compound & symmetry & functional & result \\
\hline
SrNdBi₆ & Fm-3m & r2SCAN+rVV10 & volume of the conventional unit cell 989.8 Å³; number of formula units Z 4 \\
AgZn₃InSe₅ & P1 & MACE-MPA-0 (machine-learned potential) & volume of the conventional unit cell (20 atoms) 515.3 Å³ \\
Ni2CuAl & P4/mmm & DFT-PBEsol & volume of the conventional unit cell 44.64 Å³; number of atoms in the cell 4 \\
TiWO₅ & Pmn2₁ & DFT-PBE & volume of the conventional unit cell (Z = 2) 189.7 Å³; volume per atom 13.55 Å³ \\
HfBi2 & I4/mmm & r2SCAN+rVV10 & volume of the conventional unit cell 168.6 Å³; number of atoms in the cell 6 \\
YTi₂N₃ & I4/mmm & DFT-PBEsol & volume of the conventional unit cell 132.2 Å³; number of atoms in the cell 12; volume per atom 11.01 Å³ \\
ZrRe₂₄Ga₄ & I-43m & DFT-r2SCAN & volume of the conventional unit cell 881.0 Å³; number of formula units Z 2 \\
Co₆HfZr₂Si₆ & C2/m & DFT-r2SCAN & volume of the conventional unit cell (Z = 2) 395.9 Å³ \\
SrPdNiAl₅ & Imm2 & PET-OMat-S (machine-learned potential) & volume of the conventional unit cell 295.1 Å³; number of formula units Z 2 \\
Pt3CdAg & P2/m & optB88-vdW & volume of the conventional unit cell 167.2 Å³; number of atoms in the cell 10 \\
L12 ZrRh₃ & - & DFT-HSE06 & volume of the conventional unit cell (4 atoms) 59.79 Å³; volume per atom 14.95 Å³ \\
half-Heusler MgCuSb & F-43m & DFT-r2SCAN & volume of the conventional unit cell 236.8 Å³; number of atoms in the cell 12; volume per atom 19.73 Å³ \\
RuIrCu₂Al₅ & Pmm2 & DFT-PBEsol & volume of the conventional unit cell 145.3 Å³; number of formula units Z 1; volume per atom 16.14 Å³ \\
C₁₄H₁₁KO₄ & C2/c & r2SCAN+rVV10 & volume of the conventional unit cell (120 atoms) 1186 Å³ \\
Sr₃Ca₃Ag₄Zn₂ & C2/m & PET-OMAD-S (machine-learned potential) & volume of the conventional unit cell 626.1 Å³; number of formula units Z 2 \\
h-TiAl₂ & - & DFT-r2SCAN & volume of the conventional unit cell 188.6 Å³; number of atoms in the cell 12 \\